Within RPBE, alpha-Li2O is found to have a cell volume V (12 atoms) of 105.3 Å³. Within r2SCAN+rVV10, hexagonal Ba2La3Pd9P7 (P-6) is found to have a unit cell volume (Z = 1) of 400.3 Å³ and a volume per atom of 19.06 Å³. tetragonal ordered Sc0.5Al0.5N (P-4m2) was studied in SCAN, where its unit cell volume equals 49.28 Å³ and its number of atoms in the cell equals 4. Mn3Co2O5 (R-3m) was studied in PBE, where its cell volume (hexagonal axes) equals 303.8 Å³ and its number of atoms in the cell equals 30. BaTl2 (P63/mmc) was studied in PBEsol, where its cell volume V (Z = 2) equals 197.5 Å³. Within PBEsol, tetragonal ZrTi2InC (P4/mmm) is found to have a unit cell volume of 80.49 Å³, a number of atoms in the cell of 5 and a volume per atom of 16.10 Å³. orthorhombic Mg2In (Immm) was studied in optPBE-vdW, where its cell volume (6 atoms) equals 140.0 Å³. hexagonal RbAg3Cd2 (P6/mmm) was studied in r²SCAN, where its conventional cell volume equals 145.6 Å³ and its number of atoms in the cell equals 6. Within rVV10, cuprite (Cu2O) is found to have a volume of the conventional unit cell of 80.65 Å³ and a number of formula units Z of 2. tetragonal CuGa2AsTe2 (I-4m2) was studied in HSE06, where its unit cell volume (12 atoms) equals 311.6 Å³ and its volume per atom equals 25.97 Å³. Within PET-OMat-S (machine-learned potential), orthorhombic AgCuCoSn (Pmmm) is found to have a conventional cell volume of 61.12 Å³ and a number of formula units Z of 1. orthorhombic TiNb2C2 (Immm) was studied in LDA, where its cell volume (10 atoms) equals 124.0 Å³. Within LDA, orthorhombic Ni3B (Pnma) is found to have a conventional cell volume of 141.6 Å³, a number of formula units Z of 4 and a volume per atom of 8.851 Å³. Within LAK, cubic La3AlO (Pm-3m) is found to have a unit-cell volume of 133.7 Å³, a number of atoms in the cell of 5 and a volume per atom of 26.74 Å³. NaCl-type ThN was studied in BEEF-vdW, where its cell volume (Z = 4) equals 139.5 Å³. Within r²SCAN, monoclinic SrAgScSe3 (P21/m) is found to have a cell volume V (12 atoms) of 293.8 Å³ and a volume per atom of 24.48 Å³. orthorhombic EuCdGeSe4 (Ama2) was studied in B3LYP, where its unit-cell volume (28 atoms) equals 839.4 Å³. orthorhombic SiSe (Cmc21) was studied in r²SCAN, where its cell volume (Z = 4) equals 204.9 Å³. Within PBEsol, tetragonal Ti3WCu2 (P4/mmm) is found to have a conventional cell volume of 87.45 Å³ and a number of formula units Z of 1. rhombohedral ScPuSe2 (R-3m) was studied in r²SCAN, where its unit-cell volume (hexagonal axes) equals 274.3 Å³, its number of atoms in the cell equals 12 and its volume per atom equals 22.86 Å³. Within r²SCAN, Pd3Ni2GeSi4 (Amm2) is found to have a volume of the unit cell (20 atoms) of 287.2 Å³. monoclinic In2AlAs3 (C2) was studied in PET-OMat-S+D3(BJ) (machine-learned potential), where its cell volume V (Z = 4) equals 634.4 Å³ and its volume per atom equals 26.43 Å³. rhombohedral NaCl3 (R-3m) was studied in PET-OMAD-S (machine-learned potential), where its unit-cell volume (hexagonal axes) equals 350.1 Å³ and its number of formula units Z equals 3. Within PBEsol, tetragonal Ti4IrAg (P4/mmm) is found to have a unit cell volume of 95.32 Å³ and a number of atoms in the cell of 6. cubic Sn2CoTaO6 (Fm-3m) was studied in MACE-MPA-0 (machine-learned potential), where its cell volume V (40 atoms) equals 508.9 Å³ and its volume per atom equals 12.72 Å³. tetragonal Ca2ZrSnO6 (P4/mmm) was studied in MACE-MPA-0 (machine-learned potential), where its unit-cell volume (Z = 1) equals 139.4 Å³ and its volume per atom equals 13.94 Å³. Within r²SCAN, Ta2RuAl (I4/mmm) is found to have a unit cell volume (Z = 2) of 128.4 Å³. Within r²SCAN, orthorhombic InAl3As2P2 (Pmm2) is found to have a cell volume V of 182.7 Å³, a number of formula units Z of 1 and a volume per atom of 22.84 Å³. Within r²SCAN, rhombohedral Pb5S2Se2Te (R3m) is found to have a volume of the conventional unit cell (hexagonal axes) of 878.8 Å³ and a number of atoms in the cell of 30. CoCuAl2 (Fm-3m) was studied in r²SCAN, where its volume of the unit cell (16 atoms) equals 194.7 Å³. Within PBE, cubic BaCaLuAsO6 (F-43m) is found to have a unit cell volume (40 atoms) of 526.2 Å³. NaCl-type LaSb was studied in SevenNet-l3i5 (machine-learned potential), where its unit cell volume (8 atoms) equals 280.5 Å³.